{"compound": "Ba2ZnBi6", "space_group": "C2/m", "method": "r2SCAN+rVV10", "energy above the convex hull [meV per atom]": 85, "cohesive energy [eV atom⁻¹]": 2.84, "total density of states (TDOS) at E_F [per eV per atom]": 0.47, "unrenormalized Sommerfeld coefficient γ_0 [mJ/(mol K²)]": 10.08, "density ρ [g/cc]": 9.05, "E_form (SOC) [eV atom⁻¹]": -0.478}
{"compound": "CaAu2Zn3 intermetallic", "space_group": "C2/m", "method": "DFT-r2SCAN", "energy above the convex hull [meV per atom]": 61, "cohesive energy [eV atom⁻¹]": 2.65, "total density of states (TDOS) at E_F [per eV per atom]": 0.29, "unrenormalized Sommerfeld coefficient γ_0 [mJ/(mol K²)]": 4.14, "density ρ [g/cc]": 8.94, "E_form (SOC) [eV atom⁻¹]": -0.437}